Computed values

According to r2SCANh, GdAg24AlRh6F48 (P-1) has a D_calc of 6.41 g cm⁻³ and an energy above the lowest-energy combination of other phases of 13 meV atom⁻¹.
At the r²SCAN level, LuCuS2 (No. 194) shows a D_calc of 5.25 g cm⁻³, an energy above the lowest-energy combination of other phases of 86 meV atom⁻¹ and a cohesive energy Ec of 5.00 eV per atom.
At the r2SCAN+rVV10 level, Y3ThBi4 (No. 65) shows a D_calc of 8.71 g cm⁻³, an energy above the lowest-energy combination of other phases of 2 meV atom⁻¹, a cohesive energy Ec of 4.75 eV per atom and a density of states at the Fermi level of 0.29 per eV per atom.
At the r2SCAN+U level, GaCrTiO6 (P42nm) shows a D_calc of 4.96 g cm⁻³.
According to r²SCAN, Hf5Ti3N (No. 193) (without spin polarization) has a D_calc of 10.52 g cm⁻³, a cohesive energy Ec of 5.83 eV per atom and a density of states at the Fermi level of 1.195 per eV per atom.
At the r²SCAN level, amorphous iron-cobalt-hafnium-zirconium (46 at.% Fe, 35 at.% Co, 10 at.% Hf and 9 at.% Zr) (remark: a learned potential made the glass) shows a material density of 8.947 g cm⁻³, a mean number of nearest neighbours of 12.5, a bond length averaged over all bonds of 2.671 Å and a per-atom formation energy of -0.0179 eV per atom.
According to r²SCAN, aluminum antimonate (No. 82) has a D_calc of 3.08 g cm⁻³, an energy above the lowest-energy combination of other phases of 282 meV atom⁻¹ and a cohesive energy Ec of 4.95 eV per atom.
At the r2SCAN+rVV10 level, GaSiBO5 (No. 14) shows a D_calc of 3.42 g cm⁻³, an energy above the lowest-energy combination of other phases of 67 meV atom⁻¹ and a cohesive energy Ec of 6.13 eV per atom.